Computed values

1. Co2Si4Y3 (space group C2/m): r2SCAN meta-GGA energy above hull 76 meV/atom, cohesive energy 5.24 eV/atom, states at Fermi level 0.45 per eV per atom, unenhanced Sommerfeld coefficient 9.63 mJ/(mol K²), density 5.18 g/cm³
2. AlBaPdSr (space group R3m): r2SCAN+rVV10 energy above hull 52 meV/atom, cohesive energy 3.54 eV/atom, states at Fermi level 0.67 per eV per atom, unenhanced Sommerfeld coefficient 6.28 mJ/(mol K²), density 4.14 g/cm³